According to r²SCAN+rVV10, paraelectric SbSI (Pnma) (at 300 K) has a single-grain lattice thermal conductivity κl (a axis, 100 nm grain) of 0.41 W/m-K, a b-axis lattice thermal conductivity of a single 100 nm grain of 2.9 W/m-K and a lattice contribution to the thermal conductivity along c within one grain of size 100 nm of 0.46 W/m-K.

At the r2SCAN level, KAu(IO₃)₄ (C2) (at 300 K) shows a single-grain lattice thermal conductivity κl (a axis, 100 nm grain) of 0.87 W/m-K, a b-axis lattice thermal conductivity of a single 100 nm grain of 0.46 W/m-K and a lattice contribution to the thermal conductivity along c within one grain of size 100 nm of 0.88 W/m-K.

At the r2SCAN level, Gd3MgAlS7 (P63) (at 300 K) shows a single-grain lattice thermal conductivity κl (a axis, 100 nm grain) of 1.0 W/m-K, a b-axis lattice thermal conductivity of a single 100 nm grain of 1.0 W/m-K and a lattice contribution to the thermal conductivity along c within one grain of size 100 nm of 1.9 W/m-K.

According to r²SCAN+rVV10, BaSrZnS3 (Pnma) (at 600 K) has a single-grain lattice thermal conductivity κl (a axis, 100 nm grain) of 1.0 W/m-K, a b-axis lattice thermal conductivity of a single 100 nm grain of 1.4 W/m-K and a lattice contribution to the thermal conductivity along c within one grain of size 100 nm of 0.88 W/m-K.

At the r²SCAN+U level, Zn2NiSeO6 (C2/c) (at 300 K) shows a single-grain lattice thermal conductivity κl (a axis, 100 nm grain) of 3.8 W/m-K, a b-axis lattice thermal conductivity of a single 100 nm grain of 5.7 W/m-K and a lattice contribution to the thermal conductivity along c within one grain of size 100 nm of 7.0 W/m-K.

According to r2SCAN, MgGaN (P4/nmm) (at 300 K) (remark: metallic, and in good metals electrons carry most of the heat; the lattice part leaves out scattering by electrons, so may be too high) has a single-grain lattice thermal conductivity κl (a axis, 100 nm grain) of 7.8 W/m-K, a b-axis lattice thermal conductivity of a single 100 nm grain of 7.8 W/m-K and a lattice contribution to the thermal conductivity along c within one grain of size 100 nm of 5.1 W/m-K.

According to r²SCAN+U, Ba₃Co₂RuO₉ (Cm) (at 600 K) has a single-grain lattice thermal conductivity κl (a axis, 100 nm grain) of 1.9 W/m-K, a b-axis lattice thermal conductivity of a single 100 nm grain of 1.9 W/m-K and a lattice contribution to the thermal conductivity along c within one grain of size 100 nm of 2.1 W/m-K.

According to r²SCAN+rVV10, AsSeI (P21/c) (at 300 K) has a single-grain lattice thermal conductivity κl (a axis, 100 nm grain) of 0.44 W/m-K, a b-axis lattice thermal conductivity of a single 100 nm grain of 1.7 W/m-K and a lattice contribution to the thermal conductivity along c within one grain of size 100 nm of 0.42 W/m-K.

According to r²SCAN+rVV10, SnS (P2₁2₁2₁) (at 300 K) has a single-grain lattice thermal conductivity κl (a axis, 100 nm grain) of 1.1 W/m-K, a b-axis lattice thermal conductivity of a single 100 nm grain of 0.94 W/m-K and a lattice contribution to the thermal conductivity along c within one grain of size 100 nm of 0.95 W/m-K.

According to r2SCAN, BaLa₂O₄ (Cmcm) (at 300 K) has a single-grain lattice thermal conductivity κl (a axis, 100 nm grain) of 4.1 W/m-K, a b-axis lattice thermal conductivity of a single 100 nm grain of 2.2 W/m-K and a lattice contribution to the thermal conductivity along c within one grain of size 100 nm of 1.8 W/m-K.

At the r2SCAN level, Rh2O3(II)-type In₂O₃ (at 300 K) shows a single-grain lattice thermal conductivity κl (a axis, 100 nm grain) of 6.4 W/m-K, a b-axis lattice thermal conductivity of a single 100 nm grain of 6.4 W/m-K and a lattice contribution to the thermal conductivity along c within one grain of size 100 nm of 6.2 W/m-K.

At the r²SCAN+U level, CaMn(BO3)2 (R-3) (at 600 K) shows a single-grain lattice thermal conductivity κl (a axis, 100 nm grain) of 6.3 W/m-K, a b-axis lattice thermal conductivity of a single 100 nm grain of 6.3 W/m-K and a lattice contribution to the thermal conductivity along c within one grain of size 100 nm of 2.9 W/m-K.

At the r²SCAN+rVV10 level, SnHPO₃ (Cc) (at 300 K) shows a single-grain lattice thermal conductivity κl (a axis, 100 nm grain) of 1.6 W/m-K, a b-axis lattice thermal conductivity of a single 100 nm grain of 0.92 W/m-K and a lattice contribution to the thermal conductivity along c within one grain of size 100 nm of 1.9 W/m-K.

At the r2SCAN level, Zr₂Ru₃Sb₂ (R3m) (at 300 K) shows a single-grain lattice thermal conductivity κl (a axis, 100 nm grain) of 8.0 W/m-K, a b-axis lattice thermal conductivity of a single 100 nm grain of 8.0 W/m-K and a lattice contribution to the thermal conductivity along c within one grain of size 100 nm of 6.8 W/m-K.

At the r2SCAN level, FeB₂ (Pnma) (at 600 K) shows a single-grain lattice thermal conductivity κl (a axis, 100 nm grain) of 14 W/m-K, a b-axis lattice thermal conductivity of a single 100 nm grain of 16 W/m-K and a lattice contribution to the thermal conductivity along c within one grain of size 100 nm of 15 W/m-K.

According to r2SCAN, Y₂GeO₅ (Pnma) (at 600 K) has a single-grain lattice thermal conductivity κl (a axis, 100 nm grain) of 2.6 W/m-K, a b-axis lattice thermal conductivity of a single 100 nm grain of 4.5 W/m-K and a lattice contribution to the thermal conductivity along c within one grain of size 100 nm of 2.5 W/m-K.

At the r²SCAN+U level, Y2FeSbO7 (Imma) (at 300 K) shows a single-grain lattice thermal conductivity κl (a axis, 100 nm grain) of 2.2 W/m-K, a b-axis lattice thermal conductivity of a single 100 nm grain of 2.2 W/m-K and a lattice contribution to the thermal conductivity along c within one grain of size 100 nm of 1.9 W/m-K.

At the r2SCAN level, Ca₂MgF₆ (P4₂/mnm) (at 600 K) shows a single-grain lattice thermal conductivity κl (a axis, 100 nm grain) of 2.5 W/m-K, a b-axis lattice thermal conductivity of a single 100 nm grain of 2.5 W/m-K and a lattice contribution to the thermal conductivity along c within one grain of size 100 nm of 2.9 W/m-K.

At the r²SCAN+rVV10 level, BaSr₂CaSe₄ (P2/m) (at 600 K) shows a single-grain lattice thermal conductivity κl (a axis, 100 nm grain) of 1.7 W/m-K, a b-axis lattice thermal conductivity of a single 100 nm grain of 1.9 W/m-K and a lattice contribution to the thermal conductivity along c within one grain of size 100 nm of 1.7 W/m-K.

According to r²SCAN+rVV10, ReBr3 (R-3m) (at 300 K) has a single-grain lattice thermal conductivity κl (a axis, 100 nm grain) of 0.54 W/m-K, a b-axis lattice thermal conductivity of a single 100 nm grain of 0.54 W/m-K and a lattice contribution to the thermal conductivity along c within one grain of size 100 nm of 0.32 W/m-K.

At the r²SCAN+U level, Ba₂Fe₂Ti₄O₁₃ (C2/m) (at 600 K) shows a single-grain lattice thermal conductivity κl (a axis, 100 nm grain) of 1.6 W/m-K, a b-axis lattice thermal conductivity of a single 100 nm grain of 2.7 W/m-K and a lattice contribution to the thermal conductivity along c within one grain of size 100 nm of 2.0 W/m-K.

At the r²SCAN+U level, ScIn2VO6 (R3) (at 300 K) shows a single-grain lattice thermal conductivity κl (a axis, 100 nm grain) of 4.2 W/m-K, a b-axis lattice thermal conductivity of a single 100 nm grain of 4.2 W/m-K and a lattice contribution to the thermal conductivity along c within one grain of size 100 nm of 4.1 W/m-K.

At the r2SCAN level, BaSiO₃ (C2/c) (at 600 K) shows a single-grain lattice thermal conductivity κl (a axis, 100 nm grain) of 1.1 W/m-K, a b-axis lattice thermal conductivity of a single 100 nm grain of 1.1 W/m-K and a lattice contribution to the thermal conductivity along c within one grain of size 100 nm of 1.3 W/m-K.

According to r2SCAN, YMnAlS₄ (Imma) (at 600 K) has a single-grain lattice thermal conductivity κl (a axis, 100 nm grain) of 1.3 W/m-K, a b-axis lattice thermal conductivity of a single 100 nm grain of 1.6 W/m-K and a lattice contribution to the thermal conductivity along c within one grain of size 100 nm of 1.3 W/m-K.

At the r2SCAN level, λ-LaBO₃ (at 300 K) shows a single-grain lattice thermal conductivity κl (a axis, 100 nm grain) of 2.9 W/m-K, a b-axis lattice thermal conductivity of a single 100 nm grain of 3.3 W/m-K and a lattice contribution to the thermal conductivity along c within one grain of size 100 nm of 3.2 W/m-K.

At the r²SCAN+U level, CsMnGa₂(PO₄)₃·2H₂O (C2/c) (at 300 K) shows a single-grain lattice thermal conductivity κl (a axis, 100 nm grain) of 1.5 W/m-K, a b-axis lattice thermal conductivity of a single 100 nm grain of 1.4 W/m-K and a lattice contribution to the thermal conductivity along c within one grain of size 100 nm of 1.6 W/m-K.

According to r²SCAN+U, Zn₂WO₄ (C2/c) (at 300 K) has a single-grain lattice thermal conductivity κl (a axis, 100 nm grain) of 1.4 W/m-K, a b-axis lattice thermal conductivity of a single 100 nm grain of 0.82 W/m-K and a lattice contribution to the thermal conductivity along c within one grain of size 100 nm of 1.9 W/m-K.

According to r2SCAN, Sr3ScRhO6 (R-3c) (at 600 K) has a single-grain lattice thermal conductivity κl (a axis, 100 nm grain) of 2.3 W/m-K, a b-axis lattice thermal conductivity of a single 100 nm grain of 2.3 W/m-K and a lattice contribution to the thermal conductivity along c within one grain of size 100 nm of 4.5 W/m-K.

According to r2SCAN, Al3O4F (Cc) (at 600 K) has a single-grain lattice thermal conductivity κl (a axis, 100 nm grain) of 4.6 W/m-K, a b-axis lattice thermal conductivity of a single 100 nm grain of 5.8 W/m-K and a lattice contribution to the thermal conductivity along c within one grain of size 100 nm of 5.8 W/m-K.

At the r2SCAN level, RbDy(SO₄)₂ (Pnna) (at 600 K) shows a single-grain lattice thermal conductivity κl (a axis, 100 nm grain) of 1.1 W/m-K, a b-axis lattice thermal conductivity of a single 100 nm grain of 0.46 W/m-K and a lattice contribution to the thermal conductivity along c within one grain of size 100 nm of 1.4 W/m-K.

According to r2SCAN, Ca₂Zr₃O₈ (C2/m) (at 600 K) has a single-grain lattice thermal conductivity κl (a axis, 100 nm grain) of 1.9 W/m-K, a b-axis lattice thermal conductivity of a single 100 nm grain of 2.9 W/m-K and a lattice contribution to the thermal conductivity along c within one grain of size 100 nm of 3.0 W/m-K.

At the r²SCAN+rVV10 level, Ca₃SbP (Pnma) (at 600 K) shows a single-grain lattice thermal conductivity κl (a axis, 100 nm grain) of 0.71 W/m-K, a b-axis lattice thermal conductivity of a single 100 nm grain of 0.83 W/m-K and a lattice contribution to the thermal conductivity along c within one grain of size 100 nm of 0.69 W/m-K.